Simulation summary

With r2SCAN meta-GGA, we obtain for Re in Au a concentration derivative of the stacking fault energy of 4.826 mJ/m² per at.%, a γ_SFE (pure host metal) of 32.428 mJ/m² and a volume increase per atom of solute in solid solution of -1.558 Å^3.